Computed values

With r2SCAN+SOC, we obtain for orthorhombic intermetallic NbRuRhPt (space group Pmmm) a density of states within about 0.2 eV of the Fermi level of 0.488 states/eV per atom and a mean Fermi velocity of 5.382 10⁵ m/s.
With HISS, we obtain for the (010) surface plane of monoclinic La2AgF8 (lanthanum silver fluoride) (space group C2/m) (5.6 Å thick film) a density of states within about 0.2 eV of the Fermi level of 0.370 states/eV per atom.
With DFT (r2SCAN), we obtain for tetragonal intermetallic TiGaAl (space group P4/nmm) (using the HfGaAl cell parameters) a density of states within about 0.2 eV of the Fermi level of 0.549 states/eV per atom, a Drude plasma energy (mean over directions) of 3.141 eV, a Drude plasma energy (along c) of 3.419 eV, a resistivity times mean free path, ρλ (mean over directions) of 17.11 10⁻¹⁶ Ω m², a resistivity times mean free path, ρλ (in the basal plane) of 19.02 10⁻¹⁶ Ω m² and a resistivity times mean free path, ρλ (along c) of 14.24 10⁻¹⁶ Ω m².
Calculations on tetragonal intermetallic MoPd8 (space group I4/mmm) (under biaxial strain of -1.5% in the (001) plane) with r2SCAN+SOC (remark: doubtful: the average over energy may be far from the value at the Fermi level itself, and can even change the other way) yield a density of states within about 0.2 eV of the Fermi level of 0.758 states/eV per atom.